Crystal; Symmetry; Case; Theory; Surface ionization potential (IP) [eV]
Al3As2Sb(10-10) surface; P63mc, #186; 3.6 Å thick layer; DFT-LDA; 5.24